DFT results

We ran r²SCANh on chalcopyrite silver gallium sulfide and found that its heat of formation is -0.67 eV/atom. When AgGaS2 (I-42d) is measured, the formation enthalpy is -302.8 kJ/mol (298 K, EMF).
We ran r²SCAN on U2TaS6 (P2_1/c, monoclinic) and found that its heat of formation is -1.59 eV/atom.
We ran LDA on omega-tungsten diboride and found that its heat of formation is -0.38 eV/atom.
We ran r²SCAN+U on Ni3Cr10O18 (P-3, trigonal) and found that its heat of formation is -2.10 eV/atom.
When Hf2Ir3Pt3 (Pmmm, orthorhombic) is calculated with r²SCAN, the heat of formation is -0.99 eV/atom.
When Cs2LiIrBr6 (P-3m1, trigonal) is calculated with r²SCAN+rVV10, the heat of formation is -1.38 eV/atom.
When Hf2Ni9Al (P4/mmm, tetragonal) is calculated with r²SCAN, the heat of formation is -0.46 eV/atom.
We ran PET-MAD-S 1.6 (machine-learned potential) on MgZnSi2As4 (Pc, monoclinic) and found that its heat of formation is -0.33 eV/atom.
When Ag3Cr3TiS8 (Cm) is calculated with r²SCAN, the heat of formation is -0.88 eV/atom.
We ran r²SCAN+U on strontium iron tungstate (P2_1/c, monoclinic) and found that its heat of formation is -2.68 eV/atom.
When Ta4RuCo4Ni (P4/mmm, tetragonal) is calculated with PET-OMat-S (machine-learned potential), the heat of formation is -0.15 eV/atom.
We ran r²SCAN on InGaSe3 (P6_1, hexagonal) and found that its heat of formation is -0.71 eV/atom.
When Tb6Ni2Sn (Immm, orthorhombic) is calculated with r²SCAN, the heat of formation is -0.42 eV/atom.
We ran BLYP+D3(BJ) on Mg2SnTe4 (I-42m, tetragonal) and found that its heat of formation is -0.53 eV/atom.
We ran r²SCAN on Sc2WB6 (R-3m, rhombohedral) and found that its heat of formation is -0.86 eV/atom.
We ran r²SCAN on Co2Al2S5 (C2) and found that its heat of formation is -0.91 eV/atom.